First-principles data

β-Sb$_{2}$Te$_{3}$ | r2SCAN+rVV10 | number of electrons in occupied 5p states per Te atom 4.2 | occupied Te 5p band center relative to the Fermi level -3.27 eV
La$_{3}$NbN$_{4}$ (space group Pmn2$_{1}$) | r2SCAN meta-GGA | formation energy per atom -1.42 eV atom⁻¹